AgScZr2 [P4mm] by MS0 → unit cell volume 86.93 Å³, number of formula units Z 1, volume per atom 21.73 Å³
ScNi2 [Fd-3m] by DFT-PBEsol → unit cell volume 316.9 Å³, number of formula units Z 8
CuAgSe4O10 [P-1] by rVV10 → volume of the unit cell 238.4 Å³, number of formula units Z 1, volume per atom 14.90 Å³
Sn2CSi [P-6m2] by HSE12s → cell volume V 169.9 Å³, number of formula units Z 2, volume per atom 21.23 Å³
Ag3SbS4 [Pmn2_1] by DFT-r2SCAN → volume of the conventional unit cell (Z = 2) 387.4 Å³
TaNiCo4 [F-43m] by DFT-r2SCAN → volume of the unit cell 285.8 Å³, number of atoms in the cell 24
PbVO3 [P4mm] by r²SCAN+U → unit cell volume (5 atoms) 68.50 Å³, volume per atom 13.70 Å³
La2IrSi [Pmn2_1] by DFT-PBE → unit cell volume 202.2 Å³, number of formula units Z 2
MgPtMoO6 [P2/c] by DFT-r2SCAN → unit cell volume (Z = 4) 389.9 Å³, volume per atom 10.83 Å³
In2GaAl3N6 [P31m] by SevenNet-0 (machine-learned potential) → conventional cell volume 150.5 Å³, number of atoms in the cell 12, volume per atom 12.54 Å³
Mg2Cu2BeSi [Cmcm] by DFT-r2SCAN → cell volume 322.3 Å³, number of formula units Z 4
Ba2CuGeSi2 [Fmmm] by DFT-r2SCAN → conventional cell volume 1235 Å³, number of atoms in the cell 48
MgCuGe [Pnma] by DFT-r2SCAN → unit cell volume (12 atoms) 192.0 Å³, volume per atom 16.00 Å³
ordered ZnSe0.2Te0.8 [I-4] by DFT-r2SCAN → conventional cell volume (20 atoms) 546.3 Å³, volume per atom 27.31 Å³
Er2Ir3Sn5 [Cmc21] by DFT-r2SCAN → volume of the conventional unit cell (40 atoms) 834.4 Å³, volume per atom 20.86 Å³
CsTaSBr4 [C2] by DFT-r2SCAN → cell volume (14 atoms) 486.4 Å³, volume per atom 34.74 Å³
K2NiC2 [P-3m1] by r²SCAN+rVV10 → unit cell volume 109.2 Å³, number of formula units Z 1
Ca3GdPd11AuO16 [Cm] by DFT-r2SCAN → volume of the unit cell 783.4 Å³, number of atoms in the cell 64
MgIn2Cl4 [C2/m] by rVV10 → volume of the conventional unit cell 368.9 Å³, number of formula units Z 2
TaNbV2N4 [Pmm2] by DFT-PBEsol → unit cell volume 76.73 Å³, number of formula units Z 1
CsCl-type TiOs by DFT-r2SCAN → unit-cell volume 29.24 Å³, number of formula units Z 1
AgAu5 [P-1] by DFT-HSE06 → conventional cell volume 105.3 Å³, number of atoms in the cell 6
Sr3(BO3)2 [R-3c] by DFT-HSE06 → unit cell volume (hexagonal axes, Z = 6) 898.9 Å³, volume per atom 13.62 Å³
LiLuPd2 [Fm-3m] by DFT-r2SCAN → unit cell volume 274.1 Å³, number of formula units Z 4, volume per atom 17.13 Å³
ordered Sc0.25In0.5Al0.25N [C2/m] by DFT-r2SCAN → cell volume 180.9 Å³, number of atoms in the cell 16
Ac2AsH2Cl [P-3m1] by DFT-r2SCAN → unit cell volume 131.6 Å³, number of formula units Z 1, volume per atom 21.93 Å³
TaCu2Zn [P4mm] by DFT-r2SCAN → cell volume (4 atoms) 54.44 Å³
HfMoC [Fmmm] by DFT-PBEsol → volume of the conventional unit cell (Z = 8) 305.2 Å³
LuScH2Br4 [P-6m2] by HSE06+D3 → unit cell volume 166.2 Å³, number of formula units Z 1
TiGe [Pnma] by MACE-MPA-0 (machine-learned potential) → cell volume (8 atoms) 128.2 Å³
Ga4BiSb3 [P-43m] by optB88-vdW → conventional cell volume 250.4 Å³, number of formula units Z 1, volume per atom 31.30 Å³
Zn2HfSnO6 [R3] by DFT-PBE → volume of the unit cell (hexagonal axes) 355.8 Å³, number of atoms in the cell 30